[r2SCAN] monoclinic EuSn(PO₄)₂ (C2/m): (ρλ)_max (worst transport axis) = 684 ×10⁻¹⁶ Ω m², spin polarisation of the current = 41 %
[r2SCAN] orthorhombic Mg₅HfAu₆ (Immm): (ρλ)_max (worst transport axis) = 17.8 ×10⁻¹⁶ Ω m²
[r2SCAN] orthorhombic La₂RhPt₇Ge (Amm2): (ρλ)_max (worst transport axis) = 35.4 ×10⁻¹⁶ Ω m²
[r2SCAN] SrMnGa3 (I-4m2): (ρλ)_max (worst transport axis) = 96.3 ×10⁻¹⁶ Ω m²
[r2SCAN] Ba3In2 (I4/mmm): (ρλ)_max (worst transport axis) = 116 ×10⁻¹⁶ Ω m²
[r2SCAN] rhombohedral Ti₈C₅ (R-3m): (ρλ)_max (worst transport axis) = 36.6 ×10⁻¹⁶ Ω m²
[r2SCAN] monoclinic WNi₂Pt₆ (C2/m): (ρλ)_max (worst transport axis) = 15.5 ×10⁻¹⁶ Ω m²
[r2SCAN+rVV10] monoclinic CoSnSe₃ (P2₁/m): (ρλ)_max (worst transport axis) = 125 ×10⁻¹⁶ Ω m²
[r2SCAN] Nb3V2Ge3 (P63/mcm): (ρλ)_max (worst transport axis) = 31.8 ×10⁻¹⁶ Ω m², spin polarisation of the current = 2 %
[r2SCAN] orthorhombic Ca₃MgSn (Cmcm): (ρλ)_max (worst transport axis) = 54.7 ×10⁻¹⁶ Ω m²
[r2SCAN] hexagonal CaSnB (P-6m2): (ρλ)_max (worst transport axis) = 23.3 ×10⁻¹⁶ Ω m²
[r2SCAN] hexagonal Ti₄CuC₂S (P-6m2): (ρλ)_max (worst transport axis) = 29.3 ×10⁻¹⁶ Ω m², spin polarisation of the current = -4 %
[r2SCAN] orthorhombic Mg₆Rh₅Pt (Immm): (ρλ)_max (worst transport axis) = 11.2 ×10⁻¹⁶ Ω m²
[r2SCAN+rVV10] monoclinic Y₄Bi₃Sb (P2/c): (ρλ)_max (worst transport axis) = 83.1 ×10⁻¹⁶ Ω m²
[r2SCAN] monoclinic Sc₄NS (C2/m): (ρλ)_max (worst transport axis) = 205 ×10⁻¹⁶ Ω m²
[r2SCAN] tetragonal CoIr₄Ga₅ (P4/mmm): (ρλ)_max (worst transport axis) = 60.4 ×10⁻¹⁶ Ω m²
[r2SCAN] tetragonal MgHf₂Co₂ (P4/mbm): (ρλ)_max (worst transport axis) = 19.4 ×10⁻¹⁶ Ω m²
[r2SCAN] Co3Ni (P-6m2): (ρλ)_max (worst transport axis) = 7.38 ×10⁻¹⁶ Ω m², spin polarisation of the current = 57 %
[r2SCAN] tetragonal LaRu₂In₂B (P4/mmm): (ρλ)_max (worst transport axis) = 32.6 ×10⁻¹⁶ Ω m²
[r2SCAN] orthorhombic Ta₃Ru (Immm): (ρλ)_max (worst transport axis) = 15.0 ×10⁻¹⁶ Ω m²
[r2SCAN] CaPdZnGa2 (I-4m2): (ρλ)_max (worst transport axis) = 11.4 ×10⁻¹⁶ Ω m²
[r2SCAN] orthorhombic Ba₇Pd₂In₂ (Cmmm): (ρλ)_max (worst transport axis) = 45.7 ×10⁻¹⁶ Ω m²
[r2SCAN] MgPd2Au (P4/mmm): (ρλ)_max (worst transport axis) = 11.8 ×10⁻¹⁶ Ω m²
[r2SCAN] Ag4Zn5Al2 (P2/m): (ρλ)_max (worst transport axis) = 14.3 ×10⁻¹⁶ Ω m²